[SevenNet-0 (machine-learned potential)] BaRh2GaAs in I4mm: unit cell volume = 215.1 Å³, number of formula units Z = 2
[PET-OMAD-S (machine-learned potential)] orthorhombic tritantalum pentanitride: cell volume = 405.6 Å³, number of formula units Z = 4